rhombohedral cesium lithium niobium oxide CsLi6NbO6 (space group R-3m, rhombohedral), temperature: 300, mass of: Cs, mass: 85.5
functional: Boltzmann equation in the hybrid HSE06, with Cs's mass set to 85.5
share of the lattice thermal conductivity that is tunnelling between modes at 300 K by the Boltzmann equation in HSE06, with one element's mass changed: 9.35 %
share of the heat-carrying phonons' scattering that is by four-phonon collisions at 300 K by the Boltzmann equation in HSE06, with one element's mass changed: 5.8 %
free path beyond which half of the heat is carried at 300 K by the Boltzmann equation in HSE06, with one element's mass changed: 33.5 nm
lattice thermal conductivity along a at 300 K by the Boltzmann equation in HSE06, with one element's mass changed: 5.62 W/(m K)
lattice thermal conductivity along b at 300 K by the Boltzmann equation in HSE06, with one element's mass changed: 5.62 W/(m K)
lattice thermal conductivity along c at 300 K by the Boltzmann equation in HSE06, with one element's mass changed: 5.99 W/(m K)

orthorhombic barium metaniobate (BaNb2O6) (space group Pbcn, orthorhombic), temperature: 300, mass of: Ba, mass: 207.2
functional: Boltzmann equation in the hybrid HSE06, with Ba's mass set to 207.2
share of the lattice thermal conductivity that is tunnelling between modes at 300 K by the Boltzmann equation in HSE06, with one element's mass changed: 22.97 %
share of the heat-carrying phonons' scattering that is by four-phonon collisions at 300 K by the Boltzmann equation in HSE06, with one element's mass changed: 12.2 %
free path beyond which half of the heat is carried at 300 K by the Boltzmann equation in HSE06, with one element's mass changed: 10.5 nm
lattice thermal conductivity along a at 300 K by the Boltzmann equation in HSE06, with one element's mass changed: 1.75 W/(m K)
lattice thermal conductivity along b at 300 K by the Boltzmann equation in HSE06, with one element's mass changed: 1.27 W/(m K)
lattice thermal conductivity along c at 300 K by the Boltzmann equation in HSE06, with one element's mass changed: 2.68 W/(m K)